Calculated properties

We ran r2SCAN on Ca3Y3MgS8 in R-3m and found that its unit cell volume (hexagonal axes, 45 atoms) is 1036 Å³.
When monoclinic ordered Mg₀.₂₅Zn₀.₇₅O in Pm is calculated with PBE, the cell volume V is 98.74 Å³ and the number of atoms in the cell is 8.
When trigonal Al₃B₅As₈ in P3m1 is calculated with PBE+D3(BJ), the cell volume is 262.6 Å³, the number of atoms in the cell is 16 and the volume per atom is 16.41 Å³.
We ran r2SCAN on cubic Pt₄TmNa in F4̄3m and found that its unit-cell volume is 427.9 Å³ and its number of atoms in the cell is 24.
We ran rev-vdW-DF2 on TaTiSe4 in P-3m1 and found that its unit cell volume (6 atoms) is 129.7 Å³.
We ran HSEsol on rhombohedral WY₆O₁₂ in R3̄ and found that its cell volume (hexagonal axes, Z = 3) is 747.8 Å³.
We ran r2SCAN on Ni3AuSn2Sb in P1 and found that its conventional cell volume (7 atoms) is 121.3 Å³.
When chalcostibite CuSbS₂ in Pnma is calculated with PBE+D3, the cell volume (Z = 4) is 321.9 Å³.
We ran PBEsol on orthorhombic Mg₂Cd₂S₃Se in Amm2 and found that its unit-cell volume (16 atoms) is 390.7 Å³.
We ran SevenNet-0 (machine-learned potential) on In3As2Sb in I-4m2 and found that its unit cell volume is 382.0 Å³, its number of atoms in the cell is 12 and its volume per atom is 31.84 Å³.
We ran PET-OMAD-S+D3(BJ) (machine-learned potential) on monoclinic GaAlIn₂Se₄ in Cm (remark: doubtful: it relaxed to a cell whose proportions differ from the given one's by over 8%) and found that its cell volume V is 379.5 Å³ and its number of formula units Z is 2.
We ran SevenNet-l3i5 (machine-learned potential) on tetragonal ZnHg₄SeTe₄ in I4̄ and found that its conventional cell volume is 682.0 Å³ and its number of atoms in the cell is 20.
We ran r2SCAN on monoclinic RhNb in P2/m and found that its cell volume is 94.02 Å³ and its number of atoms in the cell is 6.
When monoclinic Au₂BaSb₂ in P2₁/m is calculated with HSE03+SOC, the volume of the unit cell is 264.9 Å³ and the number of atoms in the cell is 10.
When tetragonal Al₅W₂Ta in P4/mmm is calculated with TPSS, the unit cell volume is 123.7 Å³, the number of formula units Z is 1 and the volume per atom is 15.46 Å³.
When orthorhombic Co₂NbB₂ in Cmc2₁ is calculated with PBEsol, the conventional cell volume is 189.8 Å³, the number of formula units Z is 4 and the volume per atom is 9.490 Å³.
We ran HSE06 on tetragonal Ga₃NSb₂ in I4̄m2 and found that its volume of the unit cell (12 atoms) is 263.0 Å³.
We ran r2SCAN on ZrMn6Sn6 in P6/mmm and found that its volume of the unit cell is 244.8 Å³ and its number of formula units Z is 1.
When orthorhombic Ni₂CoFeB₄ in Pmm2 is calculated with PBE, the unit cell volume (Z = 1) is 63.95 Å³.
When orthorhombic SrP in Immm is calculated with r2SCAN, the volume of the conventional unit cell (8 atoms) is 241.0 Å³.
When orthorhombic NiDyB₄ in Cmmm is calculated with PBE, the cell volume V is 231.6 Å³ and the number of formula units Z is 4.
We ran r2SCAN on cubic ZrBaF₆ in Fm3̄m and found that its unit cell volume is 786.2 Å³ and its number of formula units Z is 4.
We ran r²SCAN+D4 on hexagonal Mg₂Ca in P6₃/mmc and found that its volume of the conventional unit cell is 339.7 Å³, its number of formula units Z is 4 and its volume per atom is 28.31 Å³.
When rhombohedral Ti₂SrBaO₆ in R3m is calculated with WC, the cell volume V (hexagonal axes, 30 atoms) is 370.2 Å³.
We ran r²SCAN+rVV10 on rhombohedral TiPbO₃ in R3m and found that its unit cell volume (hexagonal axes, Z = 3) is 185.4 Å³ and its volume per atom is 12.36 Å³.
We ran r2SCAN on tetragonal GaPdPt₂ in P4/mmm and found that its cell volume is 59.28 Å³ and its number of formula units Z is 1.
When monoclinic Sn₅Se₇ in C2/m is calculated with LDA, the unit-cell volume is 610.9 Å³ and the number of atoms in the cell is 24.
We ran r2SCAN on orthorhombic Au₂Na₄PSb in Amm2 and found that its volume of the unit cell is 378.0 Å³ and its number of atoms in the cell is 16.
We ran revPBE+D3 on Tb3Fe5O12 in Ia-3d and found that its unit cell volume (Z = 8) is 1907 Å³.
We ran r2SCAN on tetragonal spinel Rh₂NiO₄ and found that its cell volume V is 303.5 Å³ and its number of atoms in the cell is 28.
We ran PET-MAD-S 1.6 (machine-learned potential) on Pb2TiO4 in I4/mmm and found that its cell volume V (14 atoms) is 196.6 Å³.
We ran PET-OMat-S (machine-learned potential) on tetragonal Au₆PdCd in I4/mmm and found that its conventional cell volume (Z = 2) is 285.6 Å³ and its volume per atom is 17.85 Å³.